Simulation summary

Within r²SCAN+D3(BJ), S<sub>8</sub>Ta<sub>5</sub> (space group C2/m, monoclinic) is found to have a unit cell volume of 464.3 Å³ and a number of formula units Z of 2.
tetragonal HgO was studied in HSE06 hybrid DFT, where its unit cell volume (Z = 2) equals 57.00 Å³.
Within r2SCAN meta-GGA, AlNi<sub>8</sub>Ta<sub>3</sub> (space group R3m, rhombohedral) is found to have a conventional cell volume (hexagonal axes, 36 atoms) of 445.6 Å³.
NbO<sub>8</sub>TaY<sub>2</sub> (space group P2, monoclinic) was studied in r2SCAN meta-GGA, where its conventional cell volume (12 atoms) equals 147.1 Å³.
TeO3 (space group P321) was studied in r²SCAN+rVV10, where its unit cell volume equals 529.9 Å³ and its number of atoms in the cell equals 48.
B<sub>2</sub>InN<sub>2</sub>P (space group P3m1, trigonal) was studied in DFT (PBEsol), where its cell volume V equals 65.84 Å³ and its number of formula units Z equals 1.
CGe<sub>5</sub> (space group I-4m2, tetragonal) was studied in r2SCAN meta-GGA, where its conventional cell volume (12 atoms) equals 226.6 Å³ and its volume per atom equals 18.88 Å³.
Within DFT (PBEsol), Ag<sub>2</sub>NiY<sub>3</sub> (space group P4/mmm, tetragonal) is found to have a conventional cell volume (Z = 1) of 128.8 Å³.